We ran HSE06 hybrid DFT on a substitutionally disordered alloy of AgInSe0.75Te1.25 in #122 and found that its computed bowing constant of the band gap is 0.39 eV.